Computed values

| Compound | Space group | System | Method | Remark | Result |
|---|---|---|---|---|---|
| Ru2HfAl | P4/mmm | - | r²SCAN | - | mean atoms-in-molecules (AIM) charge on Ru -1.67 e; mean atoms-in-molecules (AIM) charge on Hf 1.60 e; mean atoms-in-molecules (AIM) charge on Al 1.73 e |
| YPd₅As | P4/mmm, tetragonal | - | r²SCAN | - | unscreened Drude ħω_p 3.21 eV; minimum Drude plasma frequency over polarization directions 3.13 eV; −Re(ε)/Im(ε) at a wavelength of 633 nm 0.04; solar absorptivity of the opaque material 44 %; fraction of daylight transmitted by a 10-nm-thick film 20 %; hyperbolic spectral bandwidth Δ(ħω) 0.00 eV |
| MgRh₂Sb₂ | P3m1, trigonal | without spin polarization | r2SCAN+rVV10 | - | formation energy per atom -0.5 eV/atom |
| Ca₂BiCrO₆ | P2₁/m, monoclinic | - | r2SCAN+U | - | root-mean-square displacement of Ca along one axis at 0 K 0.048 Å; root-mean-square displacement of Bi along one axis at 0 K 0.026 Å; root-mean-square displacement of Cr along one axis at 0 K 0.038 Å; root-mean-square displacement of O along one axis at 0 K 0.058 Å |
| La₂(HPO₃)₃·2H₂O | P1̄, triclinic | - | r²SCAN | without LO-TO splitting | top zone-centre optical mode 3780 cm⁻¹ |
| Ru₅Ir | P6̄2m, hexagonal | - | r²SCAN | - | mean atoms-in-molecules (AIM) charge on Ru 0.08 e; mean atoms-in-molecules (AIM) charge on Ir -0.41 e |
| Ca₅LaMg₆ | Immm, orthorhombic | - | r²SCAN | - | wavelength of the reflectance dip 420 nm; reflectance at the dip 48 % |
| MnZrS3 | P21/m | - | r²SCAN | - | square root of the a-axis mean-square displacement of Mn at 298 K 0.095 Å; rms vibrational amplitude of Mn in the b direction at 298 K 0.100 Å; Mn c-axis RMS displacement at 298 K 0.103 Å; square root of the a-axis mean-square displacement of Zr at 298 K 0.075 Å; rms vibrational amplitude of Zr in the b direction at 298 K 0.065 Å; Zr c-axis RMS displacement at 298 K 0.071 Å |
| LiNi₇O₈ | Cmmm, orthorhombic | - | r²SCAN | the magnetic order is undecided | total magnetic moment per atom 0.1 μ_B/atom |
| Pd₄AuS | C2/c, monoclinic | - | r²SCAN | - | intensity reflection coefficient at 450 nm 52 %; intensity reflection coefficient at 550 nm 56 %; intensity reflection coefficient at 633 nm 56 %; intensity reflection coefficient at 650 nm 56 % |
| CaBaTi₂O₆ | P4mm, tetragonal | - | r2SCAN+rVV10 | - | average volume per atom 12 Å³ per atom |
| Pd₈Ni₃Pt | P1, triclinic | - | r²SCAN | - | total magnetic moment per atom 0.5 μ_B/atom |
| C10H10N4 | P21212 | - | r2SCAN+rVV10 | - | mean atoms-in-molecules (AIM) charge on C 0.45 e; mean atoms-in-molecules (AIM) charge on H 0.07 e; mean atoms-in-molecules (AIM) charge on N -1.29 e |
| MgIn₂Se₄ (magnesium indium selenide) | I4̄2m, tetragonal | - | r2SCAN+rVV10 shifted to the HSE06 gap | - | long-wavelength limit of the optical refractive index n∞ 2.47; ε∞ 6.09; refractive index at a wavelength of 589 nm 2.75; birefringence in the long-wavelength limit 0.030; birefringence (λ = 589 nm) 0.012; direct optical absorption onset E_onset at 1 μm⁻¹ 2.04 eV |
| InAlO₃ | P6₃/mmc, hexagonal | In vacancy defect | r2SCAN with HSE06 band edges | - | ZPL of the conduction-band-to-defect transition (initial charge state -2) 1.74 eV; Franck–Condon relaxation energy on electron trapping by the -2 charge state 1.20 eV; ⟨ħω⟩ (e⁻ capture, initial q = -2) 60 meV; HR factor S, lower limit (e⁻ capture, charge state -2) 20.0; classical ΔEb for nonradiative electron capture at charge -2 0.06 eV |
| Ag4InGa | Cmcm | -0.5% biaxial strain in the (100) plane | HSE06 | - | calculated E_gap 0.0 eV |